{"compound": "Sc₄MnRuIn₂", "space_group": "P4/mmm, #123", "method": "DFT-r2SCAN", "volume of the conventional unit cell (Z = 1) [Å³]": 161.4, "volume per atom [Å³]": 20.17}
{"compound": "C₂₈H₁₀F₈S₄", "space_group": "P2₁/c, #14", "method": "HSE06+D3", "volume of the conventional unit cell [Å³]": 1169, "number of atoms in the cell": 100, "volume per atom [Å³]": 11.69}
{"compound": "Sr₂NiPd₄Sb₃", "space_group": "P-4m2, #115", "method": "DFT-r2SCAN", "volume of the conventional unit cell (Z = 1) [Å³]": 220.4}
{"compound": "AlB2-type NbB₂", "method": "MS-B86bl", "volume of the conventional unit cell (Z = 1) [Å³]": 27.70}
{"compound": "BiTlSeTe", "space_group": "P-6m2, #187", "method": "PET-OMat-S (machine-learned potential)", "volume of the conventional unit cell (8 atoms) [Å³]": 269.0}
{"compound": "TiW2", "space_group": "I4/mmm", "method": "PET-OMAD-S (machine-learned potential)", "volume of the conventional unit cell (Z = 2) [Å³]": 94.01}
{"compound": "YCuSe₂", "space_group": "R-3m, #166", "method": "optPBE-vdW", "volume of the conventional unit cell (hexagonal axes) [Å³]": 355.7, "number of atoms in the cell": 12}
{"compound": "CuPt-ordered GaAlAs₂", "method": "DFT-PBE", "volume of the conventional unit cell (hexagonal axes) [Å³]": 285.4, "number of formula units Z": 3}
{"compound": "CsCl-type MgSc", "method": "SevenNet-0 (machine-learned potential)", "volume of the conventional unit cell [Å³]": 46.70, "number of atoms in the cell": 2}
{"compound": "MnFe₃Au₈Zn₄", "space_group": "Pm-3m, #221", "method": "DFT-PBEsol", "volume of the conventional unit cell (16 atoms) [Å³]": 240.7}
{"compound": "Sc₂HfN₂", "space_group": "Immm, #71", "method": "DFT-r2SCAN", "volume of the conventional unit cell [Å³]": 139.4, "number of atoms in the cell": 10}
{"compound": "Rb₂NiP₂", "space_group": "I4/mmm, #139", "method": "DFT-r2SCAN", "volume of the conventional unit cell (Z = 8) [Å³]": 1375}